crystal, space group, functional, conventional cell volume [Å³], number of formula units Z
Ga₂In₄P₃Sb₃, Cm, LAK, 708.9, 2